AlZr2Sn (space group I4/mmm)
functional: DFT-HSE06
cell volume: 163.7 Å³
number of atoms in the cell: 8

SrBiO₂I (space group Cmcm, no. 63)
functional: DFT-PBE
cell volume: 480.6 Å³
number of atoms in the cell: 20